Simulation summary

1. Ge3MoSiW in Cm, #8, +0.5% uniaxial strain along [100]: HSEsol DOS within ~0.2 eV of E_F 0.076 states/eV per atom, energy relative to the unstrained structure 0.490 meV atom⁻¹, uniaxial stress σ (positive in tension) 2.226 GPa
2. F12LiMg4Rh in I41md, #109: DFT (r2SCAN) energy relative to competing phases 18 meV atom⁻¹
3. AlMgZn2 in P4/mmm, #123: DFT (r2SCAN) absorption cross section per particle volume (C_abs/V) for a small sphere immersed in water, 400 to 700 nm 5.1 μm²/μm³, absorption cross section per particle volume (C_abs/V) for a small sphere immersed in water, 700 to 1350 nm 1.5 μm²/μm³
4. CuAu-type As2GaIn, Be–Sn defect pair (Be(Ga)–Sn(In)), an ordered alloy: hybrid DFT (HSE06) (remark: Be_Ga–Sn_In(0) can rearrange into a lower defect) binding energy of the complex ((Be(Ga)-Sn(In)) (q = 0) formed from Be(Ga) (q = -1) + Sn(In) (q = +1), positive means attraction) 0.27 eV
5. Ag4Ca3Sn4 in Immm, #71: DFT (r2SCAN) mean Bader charge on calcium atoms 1.38 e, mean Bader charge on silver atoms -0.48 e, mean Bader charge on tin atoms -0.56 e
6. IrNi2Si in P4/mmm, #123: DFT (r2SCAN) asymmetry parameter η of the Ni EFG tensor 0.99, Ni NQCC (absolute value) 7.90 MHz, highest Ni NQR frequency 4.55 MHz, V_zz at the Si nucleus 2.13 ×10²¹ V/m², asymmetry parameter η of the Si EFG tensor 0.00
7. strontium hafnate in Cmcm, #63, n-type carriers: HSE06 + spin-orbit coupling Seebeck coefficient α for a doping density of 1e+18/cm³ at room temperature -447 μV K⁻¹, Seebeck coefficient α for a doping density of 1e+19/cm³ at room temperature -254 μV K⁻¹, Seebeck coefficient α for a doping density of 1e+20/cm³ at room temperature -96 μV K⁻¹, Seebeck coefficient α for a doping density of 1e+21/cm³ at room temperature -41 μV K⁻¹
8. Pb2Rb2SSe2 in C2/m, #12: r²SCAN+rVV10 mean Bader atomic volume of rubidium 29.2 Å³, mean Bader atomic volume of lead 34.0 Å³, mean Bader atomic volume of selenium 40.2 Å³, mean Bader atomic volume of sulfur 37.2 Å³
9. AlCaFO4Si in C2/c, #15, S substituting for F (S(F)): hybrid DFT (HSE06) (remark: further charges may be stable) (3+/+) thermodynamic transition level above the valence band edge 1.80 eV, (3+/+) thermodynamic transition level below the conduction band edge 5.47 eV, (+/0) thermodynamic transition level above the valence band edge 2.78 eV, (+/0) thermodynamic transition level below the conduction band edge 4.49 eV, (0/-) thermodynamic transition level above the valence band edge 2.81 eV, (0/-) thermodynamic transition level below the conduction band edge 4.46 eV
10. Be2Ga2O5 in Ima2, #46: DFT (r2SCAN) bulk modulus B_0 195 GPa
11. Fe2P2Y in I4/mmm, #139: DFT (r2SCAN) absorption cross section per particle volume (C_abs/V) for a small sphere immersed in water, 400 to 700 nm 17 μm²/μm³, absorption cross section per particle volume (C_abs/V) for a small sphere immersed in water, 700 to 1350 nm 5.8 μm²/μm³
12. P2Rb2Ti in Ibam, #72: r²SCAN+rVV10 (remark: without LO-TO splitting) highest optical phonon frequency at Γ 424 cm⁻¹
13. Ba3CdTa2O9 in P-3m1: DFT (r2SCAN) mean Bader atomic volume of barium 22.4 Å³, mean Bader atomic volume of cadmium 13.1 Å³, mean Bader atomic volume of tantalum 9.0 Å³, mean Bader atomic volume of oxygen 13.3 Å³
14. orthorhombic palladium diselenide: HSE06 + spin-orbit coupling Seebeck coefficient at zero doping and 300 K with 1/τ(E) ∝ DOS(E) -355 μV K⁻¹, Seebeck coefficient at zero doping and 600 K with 1/τ(E) ∝ DOS(E) -132 μV K⁻¹, Seebeck coefficient at zero doping and 900 K with 1/τ(E) ∝ DOS(E) -35 μV K⁻¹
15. AsCrSe3 in Pnma, #62, at 600 K: r²SCAN+rVV10 median v_g of heat-carrying phonons along the direction of lowest κ 1.3 km s⁻¹, median lifetime of heat-carrying phonons along the direction of lowest thermal conductivity 15 ps
16. Ga3Al3TeSe2S3 in P31m: HSE06+D3(BJ) average volume per atom 23 A^3/atom